Compound  Space group  System  Method  Remark  Result
trigonal Pb<sub>2</sub>HgZnS<sub>4</sub> (lead mercury zinc sulfide)  P3m1  -  r²SCAN  -  lowest optical phonon at the zone centre (negative if imaginary) -25.80 cm⁻¹
tetragonal BaSr<sub>2</sub>MgO (barium strontium magnesium oxide)  P4/mmm  -  WC  -  lowest optical phonon at the zone centre (negative if imaginary) 52.18 cm⁻¹
hexagonal lead telluride  P6<sub>3</sub>/mmc  uniaxial strain ∥ [11-20]: +0.8%  PBEsol  doubtful: the smearing may have much effect on the result  lowest optical phonon at the zone centre (negative if imaginary) 32.66 cm⁻¹
Al4NP2Sb  P-4m2  +1.6% biaxial strain in the (110) plane, other dimensions held  PBEsol  -  lowest optical phonon at the zone centre (negative if imaginary) 63.60 cm⁻¹
rhombohedral NiPtF<sub>6</sub> (nickel platinum fluoride)  R-3  +1.5% equibiaxial strain in (10-10), other strain components zero  PBEsol  -  lowest optical phonon at the zone centre (negative if imaginary) 136.0 cm⁻¹
orthorhombic La<sub>2</sub>ZrScGe<sub>2</sub> (lanthanum zirconium scandium germanide)  Immm  -  PET-OMat-S (machine-learned potential)  -  lowest optical phonon at the zone centre (negative if imaginary) 69.62 cm⁻¹
Lu2AsBi  R-3m  -1.2% biaxial strain in the (0001) plane  CHGNet 0.3.0 (machine-learned potential)  doubtful: it relaxed to a cell whose proportions differ from the given one's by over 8%  lowest optical phonon at the zone centre (negative if imaginary) 33.01 cm⁻¹
rhombohedral Sc-Au-In compound Sc<sub>4</sub>Au<sub>3</sub>In  R-3m  +2% equibiaxial strain in (10-10), other strain components zero  PBEsol  -  lowest optical phonon at the zone centre (negative if imaginary) 11.16 cm⁻¹
cubic Li-Be-Zr-Au compound LiBeZrAu  F-43m  -  PET-MAD-S 1.6 (machine-learned potential)  -  lowest optical phonon at the zone centre (negative if imaginary) 178.0 cm⁻¹
Au4Al3  Immm  on the lattice of Pd4Al3  r²SCAN  -  lowest optical phonon at the zone centre (negative if imaginary) 52.67 cm⁻¹
orthorhombic Si<sub>4</sub>GeSn<sub>3</sub>  Pmm2  under an applied pressure of 1 GPa  GFN1-xTB (tight binding)  -  lowest optical phonon at the zone centre (negative if imaginary) 29.17 cm⁻¹
tetragonal MgAg<sub>2</sub>GeSe<sub>4</sub>  I-42m  -  MACE-MPA-0 (machine-learned potential)  -  lowest optical phonon at the zone centre (negative if imaginary) 37.25 cm⁻¹
rhombohedral nickel stannate  R-3  -2.25% strain along [11-20], no Poisson relaxation  rigid-ion Morse (force field)  -  lowest optical phonon at the zone centre (negative if imaginary) 156.1 cm⁻¹
orthorhombic Si<sub>4</sub>C<sub>3</sub>Ge  Pmm2  +2% equibiaxial strain in (001), other strain components zero  r²SCAN  -  lowest optical phonon at the zone centre (negative if imaginary) 152.2 cm⁻¹
tetragonal V-Ni compound V<sub>3</sub>Ni<sub>2</sub>  I4/mmm  -  PBEsol  -  lowest optical phonon at the zone centre (negative if imaginary) 116.4 cm⁻¹
L12 TiAl3  Pm-3m  -  r²SCAN  -  lowest optical phonon at the zone centre (negative if imaginary) 271.4 cm⁻¹
tetragonal Ca<sub>4</sub>SbAs  P4/mmm  -  PBEsol  -  lowest optical phonon at the zone centre (negative if imaginary) 96.11 cm⁻¹; resistivity from phonons at 300 K (in the basal plane) 21.77 μΩ cm; resistivity from phonons at 300 K (along c) 21.52 μΩ cm; electron-phonon coupling constant λ 0.162; electrons' mean free path at 300 K 12.30 nm
trigonal NaAlSe<sub>2</sub> (sodium aluminum selenide)  P-3m1  -  PBEsol  -  lowest optical phonon at the zone centre (negative if imaginary) 122.1 cm⁻¹
rhombohedral NaLi<sub>2</sub>BiI<sub>6</sub> (sodium lithium bismuth iodide)  R3  -1.5% (0001) biaxial strain  PBEsol  -  lowest optical phonon at the zone centre (negative if imaginary) 37.06 cm⁻¹; mean electronic relative permittivity 5.294; long-wavelength refractive index (mean over directions) 2.301; birefringence (extraordinary less ordinary index) -0.048
rhombohedral Cs<sub>3</sub>PS<sub>3</sub>  R3m  +1.5% strain along [1-100], no Poisson relaxation  PBEsol  -  lowest optical phonon at the zone centre (negative if imaginary) 39.70 cm⁻¹; mean electronic relative permittivity 4.136; long-wavelength refractive index (mean over directions) 2.034
rhombohedral Mg<sub>3</sub>Ga<sub>2</sub>O<sub>6</sub> (magnesium gallium oxide)  R3m  -1.6% (0001) biaxial strain  r²SCAN  -  lowest optical phonon at the zone centre (negative if imaginary) 63.62 cm⁻¹; mean electronic relative permittivity 3.287; long-wavelength refractive index (mean over directions) 1.813; birefringence (extraordinary less ordinary index) -0.044
trigonal Sn<sub>2</sub>GeSi<sub>9</sub>  P3m1  -  GFN1-xTB (tight binding)  -  lowest optical phonon at the zone centre (negative if imaginary) 31.90 cm⁻¹
monoclinic Al<sub>2</sub>BNP<sub>2</sub>  Cm  using the Ga<sub>2</sub>BNP<sub>2</sub> cell parameters  PET-MAD-S 1.6 (machine-learned potential)  -  lowest optical phonon at the zone centre (negative if imaginary) 203.3 cm⁻¹
Al4Sn  I4/m  -  MACE-MPA-0 (machine-learned potential)  -  lowest optical phonon at the zone centre (negative if imaginary) 123.9 cm⁻¹